Computed values

## VFeZn (space group I4mm)
r²SCAN results
net magnetization: 0.12 T
spin polarization P at the Fermi energy: -66 %

## Rb2Ce2MgSe6 (space group C2/m)
HSE results
computed smallest direct gap: 2.05 eV
computed band gap including spin-orbit coupling: 1.82 eV
computed direct band gap with SOC: 1.84 eV

## Heusler FeCo2Ge (space group Fm-3m)
r²SCAN results
remark: doubtful: two programs disagree under PBEsol
electronic density of states near the Fermi level (within about 0.2 eV): 0.156 states/eV per atom

## Pd6Au5Sn (space group Immm)
r²SCAN results
bare conduction-electron plasma energy E_p: 5.55 eV
minimum unscreened ħω_p over polarizations: 5.26 eV
localised surface plasmon Q factor (−ε_1/ε_2) for 633 nm light: 0.53
solar absorptance α_s (opaque): 35 %
daylight transmittance of a 10 nm film: 28 %
width of the photon-energy range with hyperbolic dispersion: 0.00 eV

## MgHgZn2TeSe3 (space group Cm), Cm-type order, 67% pairs of dissimilar atoms
HSE results
atomic volume: 27 Å³/atom

## CsGdMo2O8 (space group P2/c)
r2SCAN shifted to the HSE06 gap results
zero-frequency electronic refractive index: 1.97
electronic part of the relative permittivity (ε_el): 3.87
n at 589 nm: 2.01
Δn (long-wavelength limit): 0.027
589 nm birefringence: 0.029
Abbe number V_d: 30

## In0.56Zn0.2Mg0.19Ga0.05O1.31 glass
r2SCAN+rVV10 results
remark: a learned potential made the glass
electronic dielectric constant: 4.19
ε_s: 14.3

## NbNiP (space group Pnma)
r2SCAN+rVV10 results
magnetic moment per atom: 0.0 μB/atom

## CuAu8Ge2 (space group C2/m)
r²SCAN results
density of states at the Fermi energy including spin-orbit interaction: 0.31 per eV per atom

## Sr3PdAs2 (space group Pnma), Br(i) defect
a hydrogen-like model (on r2SCAN+rVV10's band mass) results
remark: a hydrogen-like estimate
acceptor CTL w.r.t. VBM: 0.02 eV
depth of the defect's deepest level from the nearer band edge: 0.02 eV

## CaSc2Au4In (space group R-3m)
r²SCAN results
atomic volume: 20 Å³/atom

## NaCN2H (space group Pbcm)
r²SCAN results
vibrational Helmholtz free energy at 50 K: 137 meV atom⁻¹
vibrational Helmholtz free energy at 100 K: 135 meV atom⁻¹
vibrational Helmholtz free energy at 200 K: 125 meV atom⁻¹
vibrational Helmholtz free energy at 298 K: 109 meV atom⁻¹
vibrational Helmholtz free energy at 600 K: 30 meV atom⁻¹
vibrational Helmholtz free energy at 1000 K: -122 meV atom⁻¹

## ScNiCu2 (space group I-4m2)
r²SCAN results
Bader partial charge averaged over Sc sites: 1.52 e
Bader partial charge averaged over Ni sites: -0.58 e
Bader partial charge averaged over Cu sites: -0.47 e

## P4/nmm LaSF(001) on P4mm BaTiO3(100)
r2SCAN+rVV10 results
work of separation (WoS): 1.05 J/m^2
smallest cross-interface atomic separation: 2.53 Å
interface dipole potential: -0.16 eV

## HfRuIrAl (space group F-43m), holes
HSE06+SOC results
300 K Seebeck coefficient when doped to 1e+18 carriers per cubic centimeter: 350 uV/K
300 K Seebeck coefficient when doped to 1e+19 carriers per cubic centimeter: 164 uV/K
300 K Seebeck coefficient when doped to 1e+20 carriers per cubic centimeter: 53 uV/K

## scheelite-type CaMoO4 (space group I41/a), La on Ca's site
HSE results
remark: further charges may be stable
luminescence band width at room temperature for capture of a hole by the defect with charge 0: 0.73 eV

## CdTe, Co(Cd) defect, at the chemical potential limit most favorable to the defect
r2SCAN+rVV10 with HSE06 band edges results
defect formation energy with E_F halfway between the VBM and CBM: 0.49 eV

## YAu2 (space group I4/mmm), Zn(Au) defect, substituted fraction x = 1/18
r²SCAN results
ΔE_sub: 0.9 eV

## Li4SrSb2 (space group R-3m)
r²SCAN results
atomic volume: 23 Å³/atom

## ScZrSn (space group P4/nmm)
r²SCAN results
mean surface energy of the equilibrium morphology: 1.31 J/m^2
flatness of the Wulff polyhedron: 1.017
elongation ratio of the Wulff shape: 1
sphericity of the equilibrium crystal shape: 0.91
formation energy ΔE_f for a 5 nm crystallite: -0.306 eV atom⁻¹

## Ca2ScPt4Al3 (space group P-4m2)
r²SCAN results
Pt–Al nearest-neighbor distance: 2.50 Å
Sc–Pt nearest-neighbor distance: 2.64 Å
Ca–Al nearest-neighbor distance: 3.25 Å

## RbPbLaCl6 (space group P-31c)
r2SCAN+rVV10 results
VB1–VB2 splitting: 0.00 eV

## BaSr2CrF8 (space group P-1)
r2SCAN+U results
Bader partial charge averaged over Ba sites: 1.71 e
Bader partial charge averaged over Sr sites: 1.73 e
Bader partial charge averaged over Cr sites: 1.57 e
Bader partial charge averaged over F sites: -0.84 e

## AlTe (space group Fm-3m), +1.5% uniaxial strain along [001]
r²SCAN results
frequency of the lowest Γ-point optical mode (negative values denote imaginary frequencies): 76.66 cm^-1